Simulation summary

compound & symmetry & method & result \\
\hline
Sc$_{2}$GeSe & R-3m & r2SCAN meta-GGA & unscreened free-carrier plasma energy ħω_p 2.45 eV; unscreened plasma energy (minimum over polarisation directions) 2.26 eV; first (lowest) plasmon energy 17.37 eV; solar absorptance at zero transmittance 56 %; luminous transmittance T$_{lum}$ for a 10 nm thin film 35 %; width of the photon-energy range with hyperbolic dispersion 0.00 eV \\
IrPdZn$_{6}$ & Pmm2 & r2SCAN meta-GGA & unscreened free-carrier plasma energy ħω_p 5.69 eV; unscreened plasma energy (minimum over polarisation directions) 3.97 eV; first (lowest) plasmon energy 14.56 eV; quasi-static Q$_{LSPR}$ (−ε$_{1}$/ε$_{2}$) at 633 nm 0.43; solar absorptance at zero transmittance 36 %; luminous transmittance T$_{lum}$ for a 10 nm thin film 27 % \\
CaPt$_{4}$Zn$_{4}$ & P4$_{2}$/nmc & r2SCAN meta-GGA & unscreened free-carrier plasma energy ħω_p 4.18 eV; unscreened plasma energy (minimum over polarisation directions) 3.48 eV; first (lowest) plasmon energy 11.45 eV; quasi-static Q$_{LSPR}$ (−ε$_{1}$/ε$_{2}$) at 633 nm 0.12; solar absorptance at zero transmittance 39 %; luminous transmittance T$_{lum}$ for a 10 nm thin film 27 % \\
Mg$_{3}$Pd$_{2}$Zn$_{7}$ & R-3m & r2SCAN meta-GGA & unscreened free-carrier plasma energy ħω_p 5.71 eV; unscreened plasma energy (minimum over polarisation directions) 5.51 eV; first (lowest) plasmon energy 11.18 eV; quasi-static Q$_{LSPR}$ (−ε$_{1}$/ε$_{2}$) at 633 nm 0.99; solar absorptance at zero transmittance 24 %; luminous transmittance T$_{lum}$ for a 10 nm thin film 24 % \\
Zr$_{4}$PdAg & P4/mmm & r2SCAN meta-GGA & unscreened free-carrier plasma energy ħω_p 3.76 eV; unscreened plasma energy (minimum over polarisation directions) 3.14 eV; first (lowest) plasmon energy 12.86 eV; quasi-static Q$_{LSPR}$ (−ε$_{1}$/ε$_{2}$) at 633 nm 0.09; solar absorptance at zero transmittance 39 %; luminous transmittance T$_{lum}$ for a 10 nm thin film 18 % \\
Sc$_{3}$MgGa$_{2}$ & P-3m1 & r2SCAN meta-GGA & unscreened free-carrier plasma energy ħω_p 2.70 eV; first (lowest) plasmon energy 13.77 eV; solar absorptance at zero transmittance 45 %; luminous transmittance T$_{lum}$ for a 10 nm thin film 20 %; width of the photon-energy range with hyperbolic dispersion 0.00 eV; average interband ε₂ between 800 and 2500 nm 22 \\
La$_{6}$CBi$_{2}$ & Fm-3m & r2SCAN+rVV10 & unscreened free-carrier plasma energy ħω_p 3.38 eV; first (lowest) plasmon energy 10.75 eV; solar absorptance at zero transmittance 47 %; luminous transmittance T$_{lum}$ for a 10 nm thin film 47 %; average interband ε₂ between 800 and 2500 nm 28 \\
YNi$_{4}$In & Cmmm & r2SCAN meta-GGA & unscreened free-carrier plasma energy ħω_p 4.09 eV; first (lowest) plasmon energy 13.18 eV; quasi-static Q$_{LSPR}$ (−ε$_{1}$/ε$_{2}$) at 633 nm 0.53; solar absorptance at zero transmittance 35 %; luminous transmittance T$_{lum}$ for a 10 nm thin film 28 %; width of the photon-energy range with hyperbolic dispersion 0.00 eV \\
AgTi$_{4}$S$_{8}$ & R-3m & r2SCAN meta-GGA & unscreened free-carrier plasma energy ħω_p 2.01 eV; unscreened plasma energy (minimum over polarisation directions) 0.48 eV; first (lowest) plasmon energy 0.62 eV; width of the transparent window on the high-energy side of the plasmon 0.06 eV; solar absorptance at zero transmittance 67 %; luminous transmittance T$_{lum}$ for a 10 nm thin film 48 % \\
MgNiP & Pnma & r2SCAN meta-GGA & unscreened free-carrier plasma energy ħω_p 3.90 eV; unscreened plasma energy (minimum over polarisation directions) 2.38 eV; first (lowest) plasmon energy 1.80 eV; width of the transparent window on the high-energy side of the plasmon 0.00 eV; solar absorptance at zero transmittance 53 %; luminous transmittance T$_{lum}$ for a 10 nm thin film 43 % \\
TiRuPt & Amm2 & r2SCAN meta-GGA & unscreened free-carrier plasma energy ħω_p 4.44 eV; unscreened plasma energy (minimum over polarisation directions) 3.21 eV; first (lowest) plasmon energy 12.26 eV; solar absorptance at zero transmittance 37 %; luminous transmittance T$_{lum}$ for a 10 nm thin film 10 %; width of the photon-energy range with hyperbolic dispersion 0.00 eV \\
SbAs$_{3}$ & Pmm2 & r2SCAN meta-GGA & unscreened free-carrier plasma energy ħω_p 2.41 eV; unscreened plasma energy (minimum over polarisation directions) 1.47 eV; first (lowest) plasmon energy 17.66 eV; solar absorptance at zero transmittance 40 %; width of the photon-energy range with hyperbolic dispersion 0.04 eV \\
ScHf$_{2}$Pd$_{3}$ & P4/mmm & r2SCAN meta-GGA & unscreened free-carrier plasma energy ħω_p 5.50 eV; unscreened plasma energy (minimum over polarisation directions) 4.28 eV; first (lowest) plasmon energy 11.54 eV; quasi-static Q$_{LSPR}$ (−ε$_{1}$/ε$_{2}$) at 633 nm 0.92; solar absorptance at zero transmittance 36 %; luminous transmittance T$_{lum}$ for a 10 nm thin film 54 % \\
Y$_{2}$PI$_{2}$ & P-3m1 & r2SCAN+rVV10 & unscreened free-carrier plasma energy ħω_p 3.11 eV; unscreened plasma energy (minimum over polarisation directions) 0.60 eV; first (lowest) plasmon energy 1.52 eV; interband threshold energy E$_{ib}$ 0.95 eV; width of the transparent window on the high-energy side of the plasmon 0.83 eV; solar absorptance at zero transmittance 67 % \\
YMgZn & P6$_{3}$/mmc & r2SCAN meta-GGA & unscreened free-carrier plasma energy ħω_p 4.49 eV; unscreened plasma energy (minimum over polarisation directions) 4.17 eV; first (lowest) plasmon energy 12.45 eV; solar absorptance at zero transmittance 44 %; luminous transmittance T$_{lum}$ for a 10 nm thin film 26 %; width of the photon-energy range with hyperbolic dispersion 0.00 eV \\
ScZrNi$_{2}$ & Amm2 & r2SCAN meta-GGA & unscreened free-carrier plasma energy ħω_p 3.91 eV; unscreened plasma energy (minimum over polarisation directions) 3.30 eV; first (lowest) plasmon energy 15.08 eV; quasi-static Q$_{LSPR}$ (−ε$_{1}$/ε$_{2}$) at 633 nm 0.06; solar absorptance at zero transmittance 41 %; luminous transmittance T$_{lum}$ for a 10 nm thin film 22 % \\